Computed values

[r2SCAN] Pd3SbP in P21/c, 121Sb Mössbauer parameters: Sb Mössbauer shift δ (w.r.t. InSb) = -0.93 mm/s, nuclear quadrupole coupling constant of antimony = 2.75 mm/s, zz component of the Sb electric-field-gradient tensor in its principal axis system = -6.27 ×10²¹ V/m², (Vxx − Vyy)/Vzz at the Sb site = 0.43
[r²SCAN+rVV10] Tl2AgSbSe4 in C2, 121Sb Mössbauer parameters: Sb Mössbauer shift δ (w.r.t. InSb) = 0.86 mm/s, nuclear quadrupole coupling constant of antimony = -0.28 mm/s, zz component of the Sb electric-field-gradient tensor in its principal axis system = 0.64 ×10²¹ V/m², (Vxx − Vyy)/Vzz at the Sb site = 0.57
[r²SCAN+rVV10] SbSeF in P3m1, 121Sb Mössbauer spectrum: Sb Mössbauer shift δ (w.r.t. InSb) = -8.50 mm/s, nuclear quadrupole coupling constant of antimony = 6.51 mm/s, zz component of the Sb electric-field-gradient tensor in its principal axis system = -14.8 ×10²¹ V/m², (Vxx − Vyy)/Vzz at the Sb site = 0.00
[r2SCAN] Pt9In2Sb in P4/mmm, 121Sb Mössbauer parameters: Sb Mössbauer shift δ (w.r.t. InSb) = 0.40 mm/s, nuclear quadrupole coupling constant of antimony = -0.22 mm/s, zz component of the Sb electric-field-gradient tensor in its principal axis system = 0.50 ×10²¹ V/m², (Vxx − Vyy)/Vzz at the Sb site = 0.00